Calculated properties

Fe2Ni6Ge (space group C2/m) / r2SCAN / energy above the convex hull 61 meV per atom / cohesive energy E_c 4.68 eV/atom / density of states at the Fermi level 0.73 per eV per atom / unrenormalized Sommerfeld coefficient γ_0 15.39 mJ/(mol K²) / crystal density 8.88 g cm⁻³